Simulation summary

Task: estimate the optPBE-vdW result for Zr2NiGa3 [R-3m].
Answer: conventional cell volume (hexagonal axes) 297.7 Å³ and number of atoms in the cell 18

Q: What does r2SCAN meta-GGA give for MoCo [Pnma]?
A: The volume of the unit cell (Z = 4) is 101.9 Å³.

Q: What does HSE06+D3(BJ) give for Ta2WS4Se2 [P3m1]?
A: The unit cell volume is 171.3 Å³, the number of atoms in the cell is 9 and the volume per atom is 19.03 Å³.

Task: estimate the DFT (PBEsol) result for D019 Fe3Ge.
Answer: cell volume V 92.87 Å³, number of formula units Z 2 and volume per atom 11.61 Å³

Q: What does MACE-MPA-0 (machine-learned potential) give for K4Pd2Te3Se [Cm]?
A: The volume of the conventional unit cell is 667.6 Å³ and the number of formula units Z is 2.

Q: What does r2SCAN+rVV10 give for C7H8ClCuN3O2 [P-1, triclinic]?
A: The unit cell volume (Z = 2) is 420.6 Å³.

Q: What does DFT (PBE) give for V4CN3 [Cmmm, orthorhombic]?
A: The volume of the unit cell (16 atoms) is 140.9 Å³.

Task: estimate the DFT-LDA result for Hf2CoMg [F-43m, cubic].
Answer: unit cell volume 266.4 Å³ and number of formula units Z 4

Q: What does DFT (PBEsol) give for MoPt4 [I4/mmm, tetragonal]?
A: The unit-cell volume is 149.7 Å³ and the number of atoms in the cell is 10.

Q: What does SevenNet-0 (machine-learned potential) give for CuPF4 [R-3m, rhombohedral]?
A: The unit-cell volume (hexagonal axes, Z = 3) is 213.9 Å³.

Q: What does DFT (PBE) give for TbPtSi [Pnma, orthorhombic]?
A: The unit cell volume (Z = 4) is 227.5 Å³.

Q: What does r2SCANh give for Ca4CuAsS3 [P6_3/mmc, hexagonal]?
A: The volume of the unit cell (Z = 2) is 398.5 Å³.

Q: What does r2SCAN+rVV10 give for MgCd [Pm-3m, cubic]?
A: The cell volume V is 41.11 Å³ and the number of formula units Z is 1.

Task: estimate the r2SCAN+rVV10 result for Gd2Os [I4/mmm, tetragonal].
Answer: cell volume V 153.5 Å³ and number of atoms in the cell 6

Task: estimate the DFT (PBEsol) result for Fr2SbAs2 [C2/m, monoclinic].
Answer: unit-cell volume 861.4 Å³ and number of atoms in the cell 20

Q: What does PET-OMat-S (machine-learned potential) give for Zn2SeS [P3m1, trigonal]?
A: The cell volume (8 atoms) is 175.2 Å³.